Computed values

crystal & symmetry & functional & result \\
\hline
YMnO3 & P63cm & r2SCAN+D4 & cell volume V (30 atoms) 368.1 Å³; volume per atom 12.27 Å³ \\
Co$_2$CrGa Heusler alloy & - & PBEsol & cell volume V 179.7 Å³; number of atoms in the cell 16 \\
NbSn$_2$S$_3$Se$_3$ & R3, #146 & r2SCAN+rVV10 & cell volume V (hexagonal axes) 660.3 Å³; number of atoms in the cell 27; volume per atom 24.46 Å³ \\
Zn2GeTe4 & I-42m & r2SCAN & cell volume V (14 atoms) 433.9 Å³; volume per atom 30.99 Å³ \\
Na$_7$EuBe$_8$SiO$_4$(AsO$_4$)$_7$ & C2, #5 & r2SCAN & cell volume V 1364 Å³; number of atoms in the cell 112 \\
LiCrVF6 & P312 & r2SCAN+U & cell volume V 100.9 Å³; number of atoms in the cell 9 \\
Bi$_2$Ge$_3$Se$_6$ & R3m, #160 & r2SCAN+D4 & cell volume V (hexagonal axes) 855.0 Å³; number of formula units Z 3; volume per atom 25.91 Å³ \\
AuSe & C2/m, #12 & OFR2 & cell volume V (Z = 4) 188.2 Å³ \\
MoP & P$\bar{6}$m2, #187 & TM & cell volume V 28.43 Å³; number of atoms in the cell 2; volume per atom 14.21 Å³ \\
Sb$_2$P$_2$TeO$_8$(PO$_4$)$_2$(P$_2$O$_7$) & R$\bar{3}$, #148 & r2SCAN+rVV10 & cell volume V (hexagonal axes) 1194 Å³; number of formula units Z 3 \\
PtNi$_3$SiGe$_3$ & Pm, #6 & r2SCAN & cell volume V (Z = 1) 110.1 Å³ \\
WNiGe & P4/nmm & PBE & cell volume V 82.92 Å³; number of atoms in the cell 6 \\
δ-MoN & P63mc & MACE-MPA-0 (machine-learned potential) & cell volume V 159.1 Å³; number of formula units Z 8 \\
Ir$_2$Cu$_3$Al$_3$ & C2/m, #12 & r2SCAN & cell volume V 209.5 Å³; number of formula units Z 2 \\
BaCu$_2$GaS$_4$ & I$\bar{4}$2m, #121 & r2SCAN & cell volume V 337.4 Å³; number of formula units Z 2; volume per atom 21.09 Å³ \\
Tl3AuSe2 & R-3c & r2SCAN+rVV10 & cell volume V (hexagonal axes) 1124 Å³; number of atoms in the cell 36 \\
Cs$_3$RbNi$_2$O$_4$ & Amm2, #38 & PBEsol & cell volume V 492.0 Å³; number of formula units Z 2 \\
Rh$_3$ZnGa$_2$ & P$\bar{3}$m1, #164 & r2SCAN & cell volume V 80.34 Å³; number of atoms in the cell 6; volume per atom 13.39 Å³ \\
Ag$_4$CuBr$_5$ & R3m, #160 & r2SCAN+rVV10 & cell volume V (hexagonal axes, Z = 3) 828.0 Å³ \\
Ti4Co5Ni & P4/mmm & r2SCAN & cell volume V (10 atoms) 128.2 Å³; volume per atom 12.82 Å³ \\
Sr2Ga7Si & P-4m2 & r2SCAN & cell volume V 208.5 Å³; number of formula units Z 1 \\
Na$_3$LiH$_4$Se$_4$ & P2, #3 & PBEsol & cell volume V (12 atoms) 270.0 Å³ \\
AsO$_2$ & Im$\bar{3}$m, #229 & rev-vdW-DF2 & cell volume V (Z = 12) 423.1 Å³ \\
Na$_2$NbPO$_6$ & R32, #155 & revPBE & cell volume V (hexagonal axes) 495.3 Å³; number of formula units Z 3 \\
InGe$_2$ & P$\bar{3}$m1, #164 & r2SCAN & cell volume V 1925 Å³; number of formula units Z 26; volume per atom 24.68 Å³ \\
Sr$_2$TiPtO$_6$ & Fm$\bar{3}$m, #225 & r2SCAN & cell volume V 488.3 Å³; number of atoms in the cell 40 \\
AlB2-type NbB$_2$ & - & r2SCAN & cell volume V (3 atoms) 27.72 Å³; volume per atom 9.240 Å³ \\
BaPdP$_2$ & Cmcm, #63 & PBE & cell volume V (Z = 4) 428.0 Å³ \\
Zr$_2$OSe$_3$ & P4/nmm, #129 & r2SCAN+rVV10 & cell volume V 226.1 Å³; number of formula units Z 2 \\
TmNi2B2C & I4/mmm & r2SCAN & cell volume V (12 atoms) 125.9 Å³ \\
Mg$_3$AgZn & Pmmn, #59 & r2SCAN & cell volume V (10 atoms) 195.6 Å³; volume per atom 19.56 Å³ \\
Sr$_2$Pd$_3$Ge & R$\bar{3}$m, #166 & optB88-vdW & cell volume V (hexagonal axes, 18 atoms) 374.0 Å³ \\